Compound	Symmetry	System	measured	Functional	Remark	Result
Sc3InO2	No. 59	neutral scandium interstitial (Sc_i), 24-atom cell, from the pure elements	-	AM05	doubtful: it includes the strain energy of another functional's geometry	formation energy E_f 3.43 eV
PbCuScTe3	No. 63	-	-	r2SCAN+rVV10	-	G-modulus 15 GPa; elastic modulus (E) 41 GPa
P6_3/mmc Ti(0001) deposited on P6_3/mmc Co(0001)	-	-	-	r2SCAN+rVV10	-	separation work 5.25 J m⁻²; shortest distance across the interface 2.37 Å
Al3CrO6	No. 7	-	-	r2SCAN+U	-	antiferromagnetic transition temperature 11 K; mean-field transition temperature TMF 33 K; Curie–Weiss temperature 26 K; magnon bandwidth 11 meV; maximum spin-wave velocity 0.86 km/s; min. magnon speed 0.10 km/s
barium hydride iodide	No. 129	electrons in the conduction band	-	r2SCAN+SOC	-	maximum power factor divided by relaxation time at room temperature 3.1 ×10¹⁰ W/(m K² s); maximum power factor divided by relaxation time at 600 K 8.8 ×10¹⁰ W/(m K² s); maximum power factor divided by relaxation time at 900 K 17 ×10¹⁰ W/(m K² s)
Mo2Cr3Fe	No. 166	at 4 GPa	-	SCAN	-	volume 12.3 Å^3/atom
DyErCl6	C2	-	-	r2SCAN+rVV10	-	minimum erbium–chlorine bond distance d_min 2.61 Å; minimum dysprosium–chlorine bond distance d_min 2.64 Å
Cr2MoFe	No. 225	-	-	DFT-LDA	not the ground state	electronic DOS in a window of about ±0.2 eV centered on the Fermi energy 1.438 states/eV per atom; degree of spin polarisation around EF 53.38 %; largest single-site spin moment (m_max) 1.707 μB
PtTi3Te6	No. 148	-	-	r2SCAN meta-GGA	-	net magnetic moment μ 0.00 μB per atom
BaCa2MgSi2O8	No. 147	-	-	r2SCAN meta-GGA	-	high-frequency dielectric constant 3.14; ε_ion 9.48; index of refraction (n) 1.77; Δn 0.032; normal-incidence reflectance below the band gap 0.078; electronic polarizability volume 17.2 Å³ per formula unit
Mg2CrV3O8	No. 148	-	-	r2SCAN+U	-	energy above the hull (EAH) 2 meV/atom; mass density 4.26 g cm⁻³
scheelite strontium tungstate	No. 88	hydrogen in an interstitial position (H_i), in the growth that favours it most	-	r2SCAN with HSE06 band edges	-	E_f(q = +1, EF = E_VBM) -1.84 eV; E_f(q = 0, EF = E_VBM) 2.47 eV; E_f(q = -1, EF = E_VBM) 6.57 eV
(210) LiMg6AlO8 surface	No. 225	-	-	r2SCAN+rVV10	-	specific surface energy 1.97 J m⁻²
ZrPtSe2Te2	No. 156	+1.5% uniaxial strain along [11-20]	-	DFT-LDA	-	electronic DOS in a window of about ±0.2 eV centered on the Fermi energy 0.237 states/eV per atom
Ca2PtGaO6	No. 14	-	-	r2SCAN meta-GGA	-	unscreened plasma frequency 1.70 eV; root mean square (RMS) electron velocity on the Fermi surface 1.75 ×10⁵ m/s; figure of merit ρ0λ 31.7 ×10⁻¹⁶ Ω m²; minimum plasma energy ħω_p 1.67 eV; maximum plasma energy ħω_p 1.75 eV; ρλ along the most favorable axis 29.1 ×10⁻¹⁶ Ω m²
Y3Ga7	Cmmm	-	-	PET-MAD-S 1.6 (machine-learned potential)	-	lowest Γ-point phonon frequency excluding acoustic modes (imaginary reported as negative) 29.23 cm^-1
Li3Ac2InPb4	P-4m2	-	-	r2SCAN meta-GGA	-	calculated band gap Eg 0.00 eV
CaFe3Ti4O12	No. 204	-	-	G₀W₀@HSE06	-	spin-conserving Eg^dir (G0W0/HSE06) 1.99 eV; CBM spin splitting ΔE_CBM (G₀W₀/HSE06) 0.00 eV; HSE06+G0W0 band gap 1.97 eV; VBM spin splitting (G0W0, HSE06 starting point) 0.97 eV
hexagonal-diamond germanium	No. 194	-	Ge (Fd-3m): bulk modulus 77.2 GPa (isothermal); Ge (diamond, Fd-3m): pressure slope of the gap 50 meV/GPa (290 K)	r2SCAN meta-GGA	-	linear pressure coefficient of Eg 39.9 meV/GPa; calculated band gap volume deformation potential -2.84 eV; calculated hydrostatic deformation potential of the lowest direct gap (dE/d ln V) -2.84 eV; modulus of hydrostatic compression 71.0 GPa
crednerite CuMnO2	-	-	-	r2SCAN+U	-	E_form -1.50 eV atom⁻¹
NpH2Cl8	No. 12	-	-	r2SCAN+rVV10	-	magnitude of the Np spin magnetic moment with spin-orbit coupling 1.23 μB; total spin magnetization with SOC 0.94 μB per formula unit
Ca2CuIrO6	No. 2	-	-	r2SCAN+U	-	calculated smallest valence-to-conduction band separation at the same k-point 0.54 eV; calculated band gap with SOC 0.35 eV
Hg3WN4	No. 121	-	-	PET-OMAD-S (machine-learned potential)	-	E_form 0.42 eV atom⁻¹
Hf3Sn	No. 139	-	-	r2SCAN meta-GGA	-	reflectivity at 450 nm 52 %; reflectivity at 550 nm 47 %; reflectivity at 633 nm 50 %; reflectivity at 650 nm 50 %
Ge3Te2Se	No. 59	-	-	r2SCAN+SOC	The undoped crystal's own electrons and holes change the coefficient by 10 μV/K or more up to 10¹⁹ per cm³ at 600 K and up to 10²⁰ at 900 K, and the second set's often at heavier doping and lower temperature too. Those values hang on the gap, and on giving electrons and holes the same relaxation time. r2SCAN usually makes a gap too narrow. HSE06 gives these bands a gap of 0.44 eV	equilibrium electron-hole pair density of the undoped crystal at room temperature 8.9e+16 cm^-3; equilibrium electron-hole pair density of the undoped crystal at 600 K 3.5e+18 cm^-3; equilibrium electron-hole pair density of the undoped crystal at 900 K 1.9e+19 cm^-3
Ni5Ge	-	(100) film, about 11 Å thick, with Pt for the outermost Ni	-	DFT (PBEsol)	-	mean nearest-neighbour distance 2.430 Å; separation of the outermost nuclei along the surface normal 10.33 Å; nearest-neighbor distance between a substituted site and the rest of the film 2.514 Å
In3AsTeSe2	No. 8	-	-	r2SCAN and r2SCAN+rVV10	-	high-frequency dielectric constant 8.40; ε_ion 4.63; index of refraction (n) 2.90; Δn 0.078; normal-incidence reflectance below the band gap 0.237; electronic polarizability volume 36.9 Å³ per formula unit
LaMg4Zn	P-62m	-	-	r2SCAN meta-GGA	-	ε1 at 633 nm -13; imaginary dielectric function ε2(633 nm) 21
Ca2CoPtN	No. 123	-	-	r2SCAN meta-GGA	-	lowest Γ-point phonon frequency excluding acoustic modes (imaginary reported as negative) 44.69 cm^-1
ordered SrIn1.5Ga0.5	No. 8	-	-	r2SCAN meta-GGA	-	main component Vzz of the EFG tensor at Ga -1.40 ×10²¹ V/m²; asymmetry parameter of the electric field gradient at Ga 0.34; Ga quadrupolar coupling constant CQ (absolute value) 5.78 MHz; highest Ga NQR frequency 2.94 MHz
CsRb3Ba4Fe2Nb6O24	R3m	-	-	PBEsol+U, of the electrons alone, at long wavelengths	-	index of refraction (n) 2.502; Δn 0.018
Zn2ScSn	No. 123	-	-	DFT (PBEsol)	-	electrical resistivity at 300 K 10.7 μΩ cm